formula, space group, functional, result
C₁₆H₁₀F₄O₂S₂, "C2/c, No. 15", r²SCAN+rVV10, E above hull 312 meV atom⁻¹; cohesive energy per atom 5.08 eV/atom; density ρ 1.68 g/cm^3
As6 Ca3 Ce1 Th2, "C2/m, No. 12", r²SCAN+rVV10, calculated minimum vertical gap between the valence and conduction bands 0.72 eV; calculated E_g^SOC 0.59 eV